Calculated properties

BaTa2V2O11 (R-3m) / r2SCAN / Pugh ratio (K/G) 2.15 / longitudinal speed of sound 5.47 km s⁻¹ / vt 2.93 km s⁻¹ / Debye-averaged speed of sound 3.27 km s⁻¹ / Debye temperature 389 K / lower limit of lattice thermal conductivity 1.0 W/(m·K)
boron nitride (F-43m, no. 216), As_{B} center, sublattice concentration 1/27 / SevenNet-0+D3(BJ) (machine-learned potential) / substitutional energy 5.3 eV
quartz (silicon dioxide) (P3_221, no. 154), nearest-neighbor Cu_{i}–S_{O} pair / r2SCAN (remark: the host may rearrange around S_O–Cu_i(-1)) / (−1/+1) charge transition level above the VBM 4.86 eV
barium tritelluride (P-42_1m, no. 113) / the study of doping limits (r²SCAN+rVV10, against HSE06's band edges) / Fermi-level limit for hole doping, measured upward from the top of the valence band -0.09 eV
Sr2BiAlS5 (Cmc21), holes / HSE06 + spin-orbit coupling / thermopower S with 1e+18 carriers/cm³ at 300 K 582 uV/K / thermopower S with 1e+19 carriers/cm³ at 300 K 386 uV/K / thermopower S with 1e+20 carriers/cm³ at 300 K 203 uV/K / thermopower S with 1e+21 carriers/cm³ at 300 K 66 uV/K
4H-carborundum, Ca_{Si} center, position 2a, x/a = 0, y/b = 0, z/c = 0 / r²SCAN with HSE06 band edges / (0/+1) charge transition level above the VBM 0.78 eV / (0/+1) charge transition level below the CBM 2.36 eV / (−1/0) charge transition level above the VBM 1.28 eV / (−1/0) charge transition level below the CBM 1.86 eV / (−2/−1) charge transition level above the VBM 1.76 eV / (−2/−1) charge transition level below the CBM 1.39 eV
P3 Y4 (R-3m, no. 166) / r²SCAN+rVV10 / free-carrier plasma frequency 2.46 eV / r.m.s. Fermi speed 4.56 ×10⁵ m/s / ρλ 38.3 ×10⁻¹⁶ Ω m² / min. plasma freq. 1.11 eV / maximum Drude plasma frequency 2.91 eV / resistivity × MFP along the best axis 27.3 ×10⁻¹⁶ Ω m²
CdZn3Se4 (P-4m2) / HSE06 / ΔEf -0.8 eV/atom
Co1 Pt4 V5 (P4/mmm, no. 123) / r2SCAN / net magnetization 0.0 Bohr magnetons per atom
double perovskite Ba2MnWO6 (Fm-3m), at 600 K / r²SCAN+U / percentage ratio of third-order to harmonic forces under classical thermal sampling 23 / four-phonon percentage of the total scattering rate of heat-carrying phonons 21 / percentage of κ_lat carried by phonon coherences 20
As1 Cu3 S2 Se2 (Fmm2, no. 42) / r2SCAN / optical dielectric constant (real part, 633 nm) 8.5 / imaginary part of the dielectric function at 633 nm 6.9
ScFeOs2Al2 (P-3m1), (11-22) surface / r2SCAN / E_surf 2.2 J m-2
Al1 Mg3 Zn1 (C2/m, no. 12) / r2SCAN / ΔEf 0.0 eV/atom
Al6 Pt1 Si4 Tb2 (R-3m, no. 166) / r2SCAN / electron-phonon resistivity at 300 K 16 μΩ-cm
Cs1 Gd1 Te3 Zn1 (Cmcm, no. 63) / r²SCAN+rVV10 and PBEsol / static dielectric constant κ 12
2H-molybdenum(IV) selenide (P6_3/mmc, no. 194), (0001) surface plane, top layer Se, then Mo / r²SCAN+rVV10 / E_surf 0.2 J m-2